Simulation summary

Q: What does HISS give for TaV7 in I4/mmm, #139 (P = 12 GPa)?
A: The atomic volume is 12.9 Å³/atom.